Simulation summary

rhombohedral CN2TaZr2 (R3m) by r2SCAN => magnetic moment per formula unit 0.00 μB
tetragonal AlO5PmSr2 (P4mm) by r2SCAN (remark: 4f moments left out) => total spin moment 0.00 μB/formula unit
monoclinic OSn2 (P21/c) by r2SCAN+rVV10 => magnetic moment per formula unit 0.00 μB
rhombohedral In6O12W (R-3) by PBE => net magnetic moment 0.00 μB per formula unit
trigonal CN2Ta2Ti (P3m1) by HSE06 => total spin moment 0.27 μB/formula unit
orthorhombic Nb15O37 (Fmmm) by r2SCAN => total magnetic moment 0.00 μB/formula unit
tetragonal O2V (I4/mmm) by PBEsol (remark: other calculations of this phase find no net moment) => net magnetic moment 0.97 μB/formula unit
InVF3 (P63mc) by r2SCAN+U => magnetic moment 0.00 μB/formula unit
Cr2(SO4)3 (R-3) by r2SCAN+D4 (remark: in its own antiferromagnetic order) => net moment 0.00 μB/formula unit
monoclinic ErNbO4 by HSE06 (remark: 4f moments left out) => magnetic moment 0.00 μB per formula unit
hexagonal Fe6LaSn6 (P6/mmm) by r2SCAN => total spin moment 0.00 μB/formula unit
CaCrIrGe2 (I-4m2) by HISS (remark: another spin order may be lower) => net magnetic moment 3.12 μB/formula unit
trigonal BO5PSr (P31) by HSE06 => magnetic moment per formula unit 0.00 μB
FeCo2Rh (Fm-3m) by r2SCAN => magnetic moment 7.87 μB/formula unit
KAuTe (Cmcm) by r2SCAN+rVV10 => net moment per formula unit 0.00 μB
rhombohedral HgO2Pb (R-3m) by optB86b-vdW => total spin moment 0.00 μB per formula unit